First-principles data

DFT-PBEsol gives wurtzite GaN [P6$_3$mc] (-2% biaxial strain in the (0001) plane) (remark: doubtful) a direction-averaged in-plane stress σ$_{ip}$ (positive for tension) of -9.098 GPa.

DFT-PBEsol gives β-Cu$_2$BaS$_2$ (-1.5% biaxial strain in the (001) plane) (remark: doubtful) a direction-averaged in-plane stress σ$_{ip}$ (positive for tension) of -2.475 GPa.

DFT-PBEsol gives Ge3Si3N8 [P-6] (-1% biaxial strain in the (0001) plane) a direction-averaged in-plane stress σ$_{ip}$ (positive for tension) of -4.744 GPa.

DFT-PBE gives zinc-blende ZnSe [F$\bar{4}$3m] (+1.6% biaxial strain in the (001) plane) (remark: doubtful) a direction-averaged in-plane stress σ$_{ip}$ (positive for tension) of 1.134 GPa.